Computed values

formula & symmetry & method & result \\
\hline
HgNa$_{2}$SSe$_{3}$Si & Cm & hybrid DFT (HSE06) & volume 25 Å³ per atom \\
SrMg2Sn2O7 & I4/mmm & hybrid DFT (HSE06) & calculated band gap 3.4 eV \\
CrLa$_{4}$OSe$_{6}$ & Pmn2$_{1}$ & DFT (r2SCAN) & hole mass (along a) 1.8 m_e; hole mass (along c) 2.1 m_e \\
Au$_{2}$MgNiO$_{6}$ & C2/c & r²SCAN+U & elastic constant (C11) 240 GPa; elastic constant (C12) 94.3 GPa; elastic constant (C13) 103 GPa; elastic constant (C22) 133 GPa; elastic constant (C23) 95.9 GPa; elastic constant (C33) 203 GPa \\
HfP$_{2}$Ti & P6$_{3}$mc & DFT (r2SCAN) & nearest neighbours (Ti–P) 2.45 Å; nearest neighbours (Hf–P) 2.55 Å \\
Ca$_{2}$Se$_{4}$SrZn & Cmcm & r²SCAN+rVV10 & mean electron mass 0.40 electron masses \\
PPtRb & P-6m2 & r²SCAN+rVV10 & states at the Fermi level per eV per atom of its element (Pt 5d) 0.72; states at the Fermi level per eV per atom of its element (P 3p) 1.25 \\
Fe$_{3}$MoO$_{6}$ & Ia-3 & r²SCAN+U & calculated band gap 1.0 eV \\